Task: estimate the WC result for cubic BAs [F-43m].
Answer: conventional cell volume (8 atoms) 109.0 Å³

Task: estimate the HSE06+D3(BJ) result for SbSeCl [C2/m, monoclinic].
Answer: cell volume (12 atoms) 321.9 Å³

Task: estimate the MACE-MPA-0 (machine-learned potential) result for cristobalite-type BAsO4.
Answer: unit cell volume 148.0 Å³ and number of formula units Z 2

Q: What does PET-OMat-S (machine-learned potential) give for NiAs-type PdSb?
A: The volume of the unit cell is 84.26 Å³ and the number of formula units Z is 2.

Q: What does WC give for KScTeS [C2/m, monoclinic]?
A: The cell volume V is 436.8 Å³ and the number of formula units Z is 4.

Task: estimate the r2SCAN+rVV10 result for BaSrTaNbO6 [F-43m].
Answer: unit cell volume 535.7 Å³, number of formula units Z 4 and volume per atom 13.39 Å³

Task: estimate the r2SCAN result for Ni2OsIr2 [C2/m, monoclinic].
Answer: unit-cell volume (Z = 2) 127.6 Å³

Task: estimate the TM result for NaScSe2 [P63/mmc].
Answer: volume of the unit cell (Z = 2) 182.0 Å³ and volume per atom 22.75 Å³